Simulation summary

amorphous La2O3, Mo on La's site | DFT-HSE06 (remark: this method missed its lab check; a learned potential made the glass) | site-to-site standard deviation of the vertical transition level (+3 → +2) relative to the valence band maximum 0.12 eV | site-to-site standard deviation of the vertical transition level (+2 → +3) relative to the valence band maximum 0.15 eV | site-to-site standard deviation of the vertical transition level (+2 → +1) relative to the valence band maximum 0.16 eV | site-to-site standard deviation of the vertical transition level (+1 → +2) relative to the valence band maximum 0.16 eV | site-to-site standard deviation of the vertical transition level (+1 → 0) relative to the valence band maximum 0.14 eV | site-to-site standard deviation of the vertical transition level (0 → +1) relative to the valence band maximum 0.15 eV